Calculated properties

HSE06 hybrid DFT predicts that a random solid solution of Ba3Bi0.75Sb0.25N [P63/mmc] has a theoretical band gap bowing parameter of 0.01 eV.
GW (G0W0 from r2SCAN) predicts that MgSb2S4 [C2/m] has a theoretical energy gap of 2.2 eV.